Computed values

Compound, Space group, Theory, Remark, Bulk modulus [GPa]
hexagonal ZrTiGe, P-62m, PET-OMat-S (machine-learned potential), -, 126
tetragonal FeCd2Ag, P4/mmm, HSE06, doubtful, 77